First-principles data

We ran DFT (LDA) on B1 InN and found that its cell volume is 99.18 Å³ and its number of atoms in the cell is 8.